DFT results

[rev-vdW-DF2] Mg3CdSn2Se6 (space group P4mm): volume of the conventional unit cell (12 atoms) = 328.3 Å³, volume per atom = 27.36 Å³